Calculations on cubic CaGe₃Mg (#223) with r2SCAN yield a cell volume (Z = 8) of 884.4 Å³.

With r²SCAN+rVV10, we obtain for wurtzite-derived Mg₂N₃Sb a cell volume of 321.8 Å³ and a number of formula units Z of 4.

With PBEsol, we obtain for cubic NZr a cell volume of 94.33 Å³ and a number of atoms in the cell of 8.

Calculations on rhombohedral H₄SY₂ (#166) with r2SCAN yield a cell volume (hexagonal axes) of 249.9 Å³ and a number of formula units Z of 3.

Calculations on orthorhombic AsCa₂Na₃Sb₂Sr (#38) with r2SCAN yield a cell volume of 510.8 Å³ and a number of atoms in the cell of 18.

Calculations on orthorhombic CdO₃Zn₂ (#36) with PBEsol yield a cell volume (Z = 4) of 314.3 Å³.

With CHGNet 0.3.0 (machine-learned potential), we obtain for NdRh2Si2 (I4/mmm) a cell volume (10 atoms) of 171.9 Å³.

With r2SCAN, we obtain for trigonal B₃K₂Pd₆ (#147) a cell volume of 292.6 Å³ and a number of formula units Z of 1.

Calculations on rhombohedral C₂CaMnO₆ (#148) with PET-OMat-S (machine-learned potential) yield a cell volume (hexagonal axes) of 350.4 Å³, a number of formula units Z of 3 and a volume per atom of 11.68 Å³.

Calculations on tetragonal Hg₂SiTe₄ (#121) with PBEsol+D3(BJ) yield a cell volume of 436.6 Å³ and a number of formula units Z of 2.

With r2SCAN, we obtain for orthorhombic Au₂O₃Si (#63) a cell volume (24 atoms) of 362.6 Å³ and a volume per atom of 15.11 Å³.

Calculations on monoclinic HfSe₄Ti (#10) with optB86b-vdW yield a cell volume of 139.1 Å³ and a number of atoms in the cell of 6.

Calculations on trigonal Au₂PuRbSb₂ (#164) with r²SCAN+rVV10 yield a cell volume (Z = 1) of 175.3 Å³.

Calculations on AlN with LDA yield a cell volume of 41.09 Å³ and a number of atoms in the cell of 4.

With r2SCAN, we obtain for monoclinic BiCrO₃ a cell volume (40 atoms) of 474.0 Å³.

With r2SCAN, we obtain for MnP-type NiSi (#62) a cell volume of 95.17 Å³ and a number of formula units Z of 4.

With LDA, we obtain for Ru (Fm-3m) a cell volume of 52.33 Å³ and a number of atoms in the cell of 4.

Calculations on orthorhombic CdCu₂O₂ (#21) with HSE06 yield a cell volume (Z = 2) of 146.9 Å³.

Calculations on rhombohedral CoIrNi₂Sc₄ (#166) with PBEsol yield a cell volume (hexagonal axes, 24 atoms) of 367.4 Å³.

Calculations on EuIr3P (P4/nmm) with r2SCAN yield a cell volume (Z = 2) of 169.4 Å³.

With PBE, we obtain for orthorhombic AsIn₃Sb₂ (#21) a cell volume (24 atoms) of 819.0 Å³.

With PET-OMAD-S (machine-learned potential), we obtain for tetragonal La₃SrZn₂ (#123) a cell volume (6 atoms) of 184.6 Å³ and a volume per atom of 30.76 Å³.

Calculations on MgV2O4 (I41/a) with r²SCAN+U yield a cell volume of 299.3 Å³ and a number of formula units Z of 4.

Calculations on CaTiAs2O8 (C2/m) with r2SCAN yield a cell volume (Z = 2) of 315.3 Å³.

With r²SCAN+rVV10, we obtain for hexagonal HNb₄Se₈ (#194) a cell volume (26 atoms) of 537.9 Å³ and a volume per atom of 20.69 Å³.

Calculations on cubic IrRu₃Sr₈ (#221) with r2SCAN yield a cell volume (Z = 1) of 376.1 Å³.

Calculations on orthorhombic Hf₃NSi (#63) with r2SCAN yield a cell volume of 316.4 Å³ and a number of formula units Z of 4.

With r2SCAN, we obtain for cubic BRu₃Zr (#221) a cell volume of 69.09 Å³ and a number of atoms in the cell of 5.

With CHGNet 0.3.0 (machine-learned potential), we obtain for tetragonal La₂MgO₄ (#139) a cell volume (14 atoms) of 209.2 Å³ and a volume per atom of 14.94 Å³.

Calculations on theta-Al₂O₃ with PET-OMat-S (machine-learned potential) yield a cell volume (Z = 4) of 193.0 Å³ and a volume per atom of 9.648 Å³.

Calculations on tetragonal I₉In₄Rb₅ (#139) with r2SCAN yield a cell volume of 1695 Å³ and a number of atoms in the cell of 36.

With r2SCAN, we obtain for orthorhombic EuGeMg (#62) a cell volume of 291.4 Å³ and a number of formula units Z of 4.